First-principles data

With r2SCAN, we obtain for cubic Zr-Os compound ZrOs [#221] a 11 component of the elastic stiffness tensor in Voigt notation of 398 GPa, a 12 component of the elastic stiffness tensor in Voigt notation of 130 GPa and a 44 component of the elastic stiffness tensor in Voigt notation of 96.9 GPa.

With r2SCAN, we obtain for monoclinic Y4Si2C [#12] a 11 component of the elastic stiffness tensor in Voigt notation of 79.7 GPa, a 12 component of the elastic stiffness tensor in Voigt notation of 66.4 GPa, a 13 component of the elastic stiffness tensor in Voigt notation of 66.8 GPa, a 22 component of the elastic stiffness tensor in Voigt notation of 137 GPa, a 23 component of the elastic stiffness tensor in Voigt notation of 54.3 GPa and a 33 component of the elastic stiffness tensor in Voigt notation of 162 GPa.

With r2SCAN, we obtain for Sc3AsSe [P21/m] a 46 component of the elastic stiffness tensor in Voigt notation of -5.0 GPa.

With r²SCAN+U, we obtain for CrGeNbO6 [P42nm] a 11 component of the elastic stiffness tensor in Voigt notation of 304 GPa, a 12 component of the elastic stiffness tensor in Voigt notation of 199 GPa, a 13 component of the elastic stiffness tensor in Voigt notation of 156 GPa, a 33 component of the elastic stiffness tensor in Voigt notation of 493 GPa, a 44 component of the elastic stiffness tensor in Voigt notation of 114 GPa and a 66 component of the elastic stiffness tensor in Voigt notation of 234 GPa.

With r2SCAN, we obtain for monoclinic Sr-Ag-Al compound SrAgAl [#14] a 46 component of the elastic stiffness tensor in Voigt notation of 3.6 GPa.

With r²SCAN+rVV10 and r²SCAN, we obtain for HfTe5 [Cm] a 46 component of the elastic stiffness tensor in Voigt notation of 0.6 GPa.

Calculations on tetragonal Nb-Pt-Ga compound NbPt6Ga [#123] with r2SCAN yield a 11 component of the elastic stiffness tensor in Voigt notation of 344 GPa, a 12 component of the elastic stiffness tensor in Voigt notation of 206 GPa, a 13 component of the elastic stiffness tensor in Voigt notation of 201 GPa, a 33 component of the elastic stiffness tensor in Voigt notation of 336 GPa, a 44 component of the elastic stiffness tensor in Voigt notation of 102 GPa and a 66 component of the elastic stiffness tensor in Voigt notation of 115 GPa.

With r2SCAN, we obtain for hexagonal hafnium nitride (Hf3N) [#182] a 11 component of the elastic stiffness tensor in Voigt notation of 272 GPa, a 12 component of the elastic stiffness tensor in Voigt notation of 118 GPa, a 13 component of the elastic stiffness tensor in Voigt notation of 94.1 GPa, a 33 component of the elastic stiffness tensor in Voigt notation of 315 GPa and a 44 component of the elastic stiffness tensor in Voigt notation of 84.2 GPa.

Calculations on triclinic C18H15Cl6NO5 [#1] with r²SCAN+rVV10 yield a 11 component of the elastic stiffness tensor in Voigt notation of 21.0 GPa, a 12 component of the elastic stiffness tensor in Voigt notation of 10.4 GPa, a 13 component of the elastic stiffness tensor in Voigt notation of 10.4 GPa, a 22 component of the elastic stiffness tensor in Voigt notation of 17.0 GPa, a 23 component of the elastic stiffness tensor in Voigt notation of 6.0 GPa and a 33 component of the elastic stiffness tensor in Voigt notation of 25.9 GPa.

With r2SCAN, we obtain for tetragonal lanthanum tin oxide (La3SnO2) [#139] (remark: elastically unstable) a 11 component of the elastic stiffness tensor in Voigt notation of 92.3 GPa, a 12 component of the elastic stiffness tensor in Voigt notation of 146 GPa, a 13 component of the elastic stiffness tensor in Voigt notation of 44.9 GPa, a 33 component of the elastic stiffness tensor in Voigt notation of 139 GPa, a 44 component of the elastic stiffness tensor in Voigt notation of 27.7 GPa and a 66 component of the elastic stiffness tensor in Voigt notation of 57.9 GPa.

With r2SCAN, we obtain for Ni2Au3Zn4 [C2/m] a 44 component of the elastic stiffness tensor in Voigt notation of 69.6 GPa, a 55 component of the elastic stiffness tensor in Voigt notation of 33.4 GPa, a 66 component of the elastic stiffness tensor in Voigt notation of 58.7 GPa, a 15 component of the elastic stiffness tensor in Voigt notation of 11.2 GPa, a 25 component of the elastic stiffness tensor in Voigt notation of 0.9 GPa and a 35 component of the elastic stiffness tensor in Voigt notation of -6.1 GPa.

With r2SCAN, we obtain for Zr6NbRh2 [C2/m] a 11 component of the elastic stiffness tensor in Voigt notation of 165 GPa, a 12 component of the elastic stiffness tensor in Voigt notation of 82.9 GPa, a 13 component of the elastic stiffness tensor in Voigt notation of 91.5 GPa, a 22 component of the elastic stiffness tensor in Voigt notation of 171 GPa, a 23 component of the elastic stiffness tensor in Voigt notation of 108 GPa and a 33 component of the elastic stiffness tensor in Voigt notation of 171 GPa.

With r2SCAN, we obtain for orthorhombic bismuth scandium molybdenum oxide (BiSc2MoO8) [#65] a 11 component of the elastic stiffness tensor in Voigt notation of 396 GPa, a 12 component of the elastic stiffness tensor in Voigt notation of 18.3 GPa, a 13 component of the elastic stiffness tensor in Voigt notation of 130 GPa, a 22 component of the elastic stiffness tensor in Voigt notation of 308 GPa, a 23 component of the elastic stiffness tensor in Voigt notation of 109 GPa and a 33 component of the elastic stiffness tensor in Voigt notation of 351 GPa.

With r²SCAN+U+rVV10, we obtain for trigonal nickel tin fluoride (NiSn2F6) [#147] a 11 component of the elastic stiffness tensor in Voigt notation of 86.0 GPa, a 12 component of the elastic stiffness tensor in Voigt notation of 30.7 GPa, a 13 component of the elastic stiffness tensor in Voigt notation of 12.2 GPa, a 33 component of the elastic stiffness tensor in Voigt notation of 37.8 GPa, a 44 component of the elastic stiffness tensor in Voigt notation of 13.5 GPa and a 14 component of the elastic stiffness tensor in Voigt notation of 1.4 GPa.

With r²SCAN+rVV10, we obtain for Cu2CdSnTe4 [I-42m] a 11 component of the elastic stiffness tensor in Voigt notation of 68.0 GPa, a 12 component of the elastic stiffness tensor in Voigt notation of 43.2 GPa, a 13 component of the elastic stiffness tensor in Voigt notation of 43.4 GPa, a 33 component of the elastic stiffness tensor in Voigt notation of 69.4 GPa, a 44 component of the elastic stiffness tensor in Voigt notation of 27.6 GPa and a 66 component of the elastic stiffness tensor in Voigt notation of 29.1 GPa.

Calculations on C12H10Cl2NNaO5 [P-1] with r²SCAN+rVV10 yield a 24 component of the elastic stiffness tensor in Voigt notation of -0.4 GPa, a 25 component of the elastic stiffness tensor in Voigt notation of 2.6 GPa, a 26 component of the elastic stiffness tensor in Voigt notation of -7.2 GPa, a 34 component of the elastic stiffness tensor in Voigt notation of 0.2 GPa, a 35 component of the elastic stiffness tensor in Voigt notation of 6.0 GPa and a 36 component of the elastic stiffness tensor in Voigt notation of -3.0 GPa.

Calculations on CaMg2Co9 [R-3m] with r2SCAN yield a 11 component of the elastic stiffness tensor in Voigt notation of 164 GPa, a 12 component of the elastic stiffness tensor in Voigt notation of 78.0 GPa, a 13 component of the elastic stiffness tensor in Voigt notation of 97.4 GPa, a 33 component of the elastic stiffness tensor in Voigt notation of 234 GPa, a 44 component of the elastic stiffness tensor in Voigt notation of 62.5 GPa and a 14 component of the elastic stiffness tensor in Voigt notation of 16.7 GPa.

With r²SCAN+rVV10, we obtain for orthorhombic potassium cobalt selenide (K2CoSe2) [#72] a 11 component of the elastic stiffness tensor in Voigt notation of 41.7 GPa, a 12 component of the elastic stiffness tensor in Voigt notation of 19.2 GPa, a 13 component of the elastic stiffness tensor in Voigt notation of 17.2 GPa, a 22 component of the elastic stiffness tensor in Voigt notation of 51.3 GPa, a 23 component of the elastic stiffness tensor in Voigt notation of 11.1 GPa and a 33 component of the elastic stiffness tensor in Voigt notation of 56.7 GPa.

Calculations on Rh4Si3P [Pm] with r2SCAN yield a 44 component of the elastic stiffness tensor in Voigt notation of 120 GPa, a 55 component of the elastic stiffness tensor in Voigt notation of 111 GPa, a 66 component of the elastic stiffness tensor in Voigt notation of 86.2 GPa, a 15 component of the elastic stiffness tensor in Voigt notation of 7.7 GPa, a 25 component of the elastic stiffness tensor in Voigt notation of 3.0 GPa and a 35 component of the elastic stiffness tensor in Voigt notation of 2.9 GPa.

Calculations on monoclinic Ca-Mg-In compound CaMg3In2 [#12] with r2SCAN yield a 11 component of the elastic stiffness tensor in Voigt notation of 70.1 GPa, a 12 component of the elastic stiffness tensor in Voigt notation of 28.8 GPa, a 13 component of the elastic stiffness tensor in Voigt notation of 21.8 GPa, a 22 component of the elastic stiffness tensor in Voigt notation of 75.0 GPa, a 23 component of the elastic stiffness tensor in Voigt notation of 24.5 GPa and a 33 component of the elastic stiffness tensor in Voigt notation of 62.3 GPa.

With r2SCAN, we obtain for thio-LISICON Li4GeS4 a 11 component of the elastic stiffness tensor in Voigt notation of 65.4 GPa, a 12 component of the elastic stiffness tensor in Voigt notation of 23.4 GPa, a 13 component of the elastic stiffness tensor in Voigt notation of 21.0 GPa, a 22 component of the elastic stiffness tensor in Voigt notation of 63.0 GPa, a 23 component of the elastic stiffness tensor in Voigt notation of 20.4 GPa and a 33 component of the elastic stiffness tensor in Voigt notation of 56.8 GPa.

With r²SCAN+rVV10, we obtain for BSe [Fmm2] (remark: elastically unstable) a 11 component of the elastic stiffness tensor in Voigt notation of 262 GPa, a 12 component of the elastic stiffness tensor in Voigt notation of 9.1 GPa, a 13 component of the elastic stiffness tensor in Voigt notation of 39.2 GPa, a 22 component of the elastic stiffness tensor in Voigt notation of 33.7 GPa, a 23 component of the elastic stiffness tensor in Voigt notation of 2.1 GPa and a 33 component of the elastic stiffness tensor in Voigt notation of 263 GPa.

Calculations on monoclinic Fe-Rh-Pt compound Fe2RhPt6 [#12] with r2SCAN yield a 11 component of the elastic stiffness tensor in Voigt notation of 363 GPa, a 12 component of the elastic stiffness tensor in Voigt notation of 198 GPa, a 13 component of the elastic stiffness tensor in Voigt notation of 174 GPa, a 22 component of the elastic stiffness tensor in Voigt notation of 307 GPa, a 23 component of the elastic stiffness tensor in Voigt notation of 210 GPa and a 33 component of the elastic stiffness tensor in Voigt notation of 346 GPa.

Calculations on KCr4O8 [I4/m] with r²SCAN+U yield a 11 component of the elastic stiffness tensor in Voigt notation of 196 GPa, a 12 component of the elastic stiffness tensor in Voigt notation of 156 GPa, a 13 component of the elastic stiffness tensor in Voigt notation of 86.0 GPa, a 33 component of the elastic stiffness tensor in Voigt notation of 377 GPa, a 44 component of the elastic stiffness tensor in Voigt notation of 76.0 GPa and a 66 component of the elastic stiffness tensor in Voigt notation of 44.2 GPa.